| Crystal | Symmetry | Method | Remark | Result |
|---|---|---|---|---|
| LuCu3Se3 | P-31m | r2SCAN | - | cell volume (Z = 2) 268.5 Å³ |
| orthorhombic FeTe5 | Cmmm | SevenNet-0 (machine-learned potential) | doubtful: it relaxed to a cell whose proportions differ from the given one's by over 8% | unit cell volume 352.2 Å³; number of formula units Z 2 |
| tetragonal InO | I4/mmm | r2SCAN+rVV10 | - | unit-cell volume 144.2 Å³; number of formula units Z 4 |
| trigonal AlLaSi2 | P-3m1 | SevenNet-l3i5 (machine-learned potential) | - | unit cell volume 172.8 Å³; number of formula units Z 2 |
| Ni8AgAu | P2/m | HSE06 | doubtful: the cell isn't fully relaxed | cell volume (10 atoms) 128.9 Å³; volume per atom 12.89 Å³ |
| cubic Cs2F6Ti | Fm-3m | HSE06 | - | unit cell volume 776.2 Å³; number of atoms in the cell 36 |
| IrCo2 | C2/m | r2SCAN | - | unit cell volume (12 atoms) 146.1 Å³ |
| Pd | Fm-3m | revPBE | - | cell volume V 62.58 Å³; number of atoms in the cell 4 |
| BaCaZn2Sn2 | P-3m1 | PBEsol | - | cell volume V 157.8 Å³; number of formula units Z 1 |
| alpha-IrV | Cmmm | HSE06 | - | cell volume V (Z = 4) 107.4 Å³; volume per atom 13.43 Å³ |
| rhombohedral PbSb2Si | R3m | PET-OMAD-S (machine-learned potential) | - | unit cell volume (hexagonal axes, 12 atoms) 371.1 Å³ |
| HfGeS | P4/nmm | PET-OMat-S (machine-learned potential) | - | unit cell volume (6 atoms) 105.2 Å³ |
| MgCd2S2Se | Imm2 | PET-MAD-S 1.6+D3(BJ) (machine-learned potential) | - | conventional cell volume (12 atoms) 301.8 Å³; volume per atom 25.15 Å³ |
| orthorhombic ordered Sn0.5Ge0.5O2 | Pmmm | rigid-ion Morse (force field) | - | volume of the unit cell (12 atoms) 128.3 Å³ |
| tetragonal AsBaCu | I41md | r2SCAN | - | cell volume 298.7 Å³; number of atoms in the cell 12 |
| rhombohedral Al4CuTi2 | R-3m | r2SCAN | - | unit cell volume (hexagonal axes) 323.6 Å³; number of formula units Z 3 |
| tetragonal Br6CaCs2Sn | P4/mmm | SevenNet-l3i5 (machine-learned potential) | - | unit cell volume 399.2 Å³; number of formula units Z 1 |
| monoclinic CdPb5S6 | C2/m | PBEsol | - | unit cell volume 592.9 Å³; number of atoms in the cell 24 |
| trigonal As2Ga6N3P | P31m | r2SCAN | - | unit-cell volume 196.3 Å³; number of atoms in the cell 12 |
| cubic AsIn | Pa-3 | r2SCAN+rVV10 | - | unit cell volume 412.4 Å³; number of formula units Z 8 |
| triclinic BaGa2GeTe6 | P1 | r2SCAN+rVV10 | - | cell volume 335.2 Å³; number of formula units Z 1; volume per atom 33.52 Å³ |
| tetragonal Cd3Hg5Zr | I4mm | r2SCAN+rVV10 | - | cell volume V (Z = 2) 387.9 Å³ |
| orthorhombic AlSc | Cmcm | r2SCAN | - | unit-cell volume 160.9 Å³; number of atoms in the cell 8 |
| tetragonal AlMgSi | P4/nmm | PBE | - | volume of the unit cell 110.4 Å³; number of atoms in the cell 6 |
| tetragonal Cs2F5Sc | P4/mmm | r2SCAN | - | cell volume V 184.1 Å³; number of atoms in the cell 8 |
| Rb2Th2S5 | Cmce | r2SCAN+rVV10 | - | unit cell volume (Z = 4) 986.4 Å³ |
| Pd3Bi2As2 | P21/c | r2SCAN | - | volume of the conventional unit cell (14 atoms) 301.6 Å³ |
| tetragonal Sc2Si | I4/mcm | r2SCAN | - | volume of the conventional unit cell (12 atoms) 244.9 Å³ |
| rutile O2Sn | P42/mnm | r2SCAN+D4 | - | volume of the unit cell 72.06 Å³; number of atoms in the cell 6; volume per atom 12.01 Å³ |
| cubic In3Na | Pm-3m | WC | - | cell volume V 100.4 Å³; number of formula units Z 1 |
| tetragonal BInN2 | P-4m2 | PBEsol | - | unit cell volume (4 atoms) 39.64 Å³ |
| rhombohedral CdPbTe2 | R-3m | LDA | - | volume of the conventional unit cell (hexagonal axes) 347.0 Å³; number of atoms in the cell 12 |